Calculated properties

Within r2SCAN, Ag2Te (P212121) is found to have an opaque-surface solar absorptance α_sol of 58 %, a luminous transmittance T_lum for a 10 nm thin film of 25 %, a width of the hyperbolic region of 0.00 eV and an average interband contribution to Im(ε) in the 800–2500 nm range of 4.1.

Holes in As2SeS2 (R-3m) was studied in r2SCAN with spin–orbit coupling (remark: The undoped crystal's own electrons and holes change the coefficient by 10 μV/K or more up to 10¹⁹ per cm³ at 900 K, and the second set's often at heavier doping and lower temperature too. Those values hang on the gap, and on giving electrons and holes the same relaxation time. r2SCAN usually makes a gap too narrow. HSE06 gives these bands a gap of 1.16 eV), where its thermopower S with 1e+19 carriers/cm³ at 900 K equals 519 μV K⁻¹, its thermopower S with 1e+20 carriers/cm³ at 900 K equals 359 μV K⁻¹ and its thermopower S with 1e+21 carriers/cm³ at 900 K equals 172 μV K⁻¹.

Within r2SCAN+rVV10 shifted to the HSE06 gap, rhombohedral La2SiCl2 (R-3m, No. 166) is found to have a calculated blueshift of the absorption onset from the bandgap of 0.18 eV, a direct absorption onset at α = 10 μm⁻¹ of 0.85 eV, an α_dir(589 nm) of 26 per μm and an ideal solar cell efficiency η (thickness L = 0.5 μm, direct absorption) of 17.2 %.

tetragonal Mn2B (dimanganese boride) (I4/mcm, No. 140) (+1.5% biaxial strain in the (001) plane) was studied in vdW-DF2, where its N(E) within ~0.2 eV of E_F equals 0.981 states/eV per atom, its E(ε) − E(0) equals 5.979 meV per atom and its average in-plane stress (σ_xx + σ_yy)/2 (tensile > 0) equals 7.007 GPa.